Li₂V(PO₄)F₂ in Pna2₁, #33 (element: Li) was studied in r2SCAN+U, where its calculated bandgap after full lithium extraction equals 2.15 eV.